First-principles data

As measured, KF (Fm-3m) has an electronic permittivity of 1.85. Calculations on KF (Fm-3m) with r²SCAN yield an optical dielectric constant of 1.93.
With HSE, we obtain for Ba6Ti5OS15 (C2221) an optical dielectric constant of 6.86, a refractive index of 2.62, an optical anisotropy Δn of 0.169, a normal-incidence reflectivity from ε_∞ of 0.200 and an α_e of 100 Å³ per formula unit.